* tetragonal VAgAl$_2$(110) surface (No. 123), thickness t = 3.9 Å: PBEsol+DMFT Sommerfeld parameter γ 7.608 mJ/(mol K²)
* cubic Cr$_3$Co (No. 223), +1.6% uniaxial deformation along [001]: PBEsol+DMFT Sommerfeld parameter γ 27.168 mJ/(mol K²)
* L12 TiPt$_3$ (No. 221), at the lattice parameters of HfPt$_3$: PBEsol+DMFT Sommerfeld parameter γ 2.936 mJ/(mol K²)
* CaVNiAs2 (I-4m2), on the lattice of SrVNiAs2: PBEsol+DMFT Sommerfeld parameter γ 35.985 mJ/(mol K²)
* RhPt2Al3 (P4/mmm), (110) surface, 4.1 Å film: PBEsol+DMFT Sommerfeld parameter γ 6.996 mJ/(mol K²)
* trigonal HfNbPtS$_6$ (No. 156): PBEsol+DMFT Sommerfeld parameter γ 7.452 mJ/(mol K²)
* tetragonal VRuPt$_2$ (No. 123), at the lattice parameters of VFePt$_2$: PBEsol+DMFT Sommerfeld parameter γ 14.404 mJ/(mol K²)
* cubic YTiAl$_4$ (No. 216): PBEsol+DMFT Sommerfeld parameter γ 6.558 mJ/(mol K²)